First-principles data

Crystal & Space group & Method & Volume of the conventional unit cell (Z = 1) [Å³] & Volume per atom [Å³] \\
\hline
HfMg & P-6m2 & MS2 & 42.34 & 21.17 \\